1. Sn4Cd2Te5S (space group Cmmm): HISS unit-cell volume 719.4 Å³, number of atoms in the cell 24
2. Ba2SiO2S2 (space group P21/m): r2SCAN+D4 unit-cell volume (Z = 2) 305.6 Å³
3. Mg$_{4}$TeSe$_{3}$ (space group P6$_{3}$mc): PET-OMat-S (machine-learned potential) cell volume V 458.9 Å³, number of formula units Z 2
4. SiSn (space group I212121): DFT-r2SCAN cell volume V 429.5 Å³, number of atoms in the cell 16, volume per atom 26.85 Å³
5. LaBiO$_{2}$S (space group P2$_{1}$/m): DFT-r2SCAN volume of the conventional unit cell 203.3 Å³, number of atoms in the cell 10
6. SiSb$_{4}$Te$_{7}$ (space group P-3m1): rev-vdW-DF2 unit cell volume (Z = 1) 375.5 Å³
7. Sr-Y-Pt-Zn compound SrYPt$_{2}$Zn$_{2}$ (space group P-3m1): DFT (LDA) unit-cell volume (6 atoms) 121.9 Å³
8. CaMg2Te3 (space group Immm): MS-B86bl cell volume V (12 atoms) 349.0 Å³, volume per atom 29.08 Å³
9. Ba$_{3}$FeTiN$_{4}$ (barium iron titanium nitride) (space group Cmce): DFT-r2SCAN volume of the conventional unit cell 1427 Å³, number of atoms in the cell 72
10. wurtzite-derived Zn2SbN3 (space group Cmc21): DFT-r2SCAN cell volume 309.8 Å³, number of atoms in the cell 24
11. chalcopyrite copper gallium telluride: PBEsol+D3 volume of the unit cell (Z = 4) 428.3 Å³
12. Li2In2TeSe3 (space group Pm): r2SCAN+rVV10 volume of the conventional unit cell (8 atoms) 182.4 Å³